Computed values

With r2SCAN, we obtain for SmOs2Si2 in I4/mmm, #139 an average volume per atom of 17.1 Å³/atom.